First-principles data

DFT-PBEsol run on alpha-TeO₂ [P4₁2₁2, No. 92], +3% biaxial strain in the (001) plane finished: mean electron effective mass = 0.79 m_e
DFT (r2SCAN) run on ordered Ba₀.₅Sr₀.₅Al₂O₄ [Imm2, No. 44] finished: mean electron effective mass = 0.43 m_e
DFT (r2SCAN) run on K₂BaOsO₄ [I-4m2, No. 119] finished: mean electron effective mass = 1.30 m_e
r2SCAN+rVV10 run on ordered Na₀.₅Li₁.₅BeTe₁.₅S₀.₅ [Cm, No. 8] finished: mean electron effective mass = 0.73 m_e
DFT (r2SCAN) run on Cs2Zr(IO3)6 [R-3] finished: mean electron effective mass = 3.00 m_e
DFT (LDA) run on RbLaSe₂ [R-3m, No. 166] finished: mean electron effective mass = 0.59 m_e
r2SCAN+rVV10 run on HgIn₂NpCl₆ [R3, No. 146] finished: mean electron effective mass = 29.00 m_e
DFT (r2SCAN) run on CsInSe3 [Cc] finished: mean electron effective mass = 0.73 m_e